{"compound": "RbTlPb2Cl6", "space_group": "R3, rhombohedral", "method": "DFT-r2SCAN", "conventional cell volume (hexagonal axes) [Å³]": 1025, "number of formula units Z": 3}
{"compound": "CeAc2UO8", "space_group": "P2/m, monoclinic", "method": "DFT-r2SCAN", "conventional cell volume [Å³]": 180.0, "number of formula units Z": 1}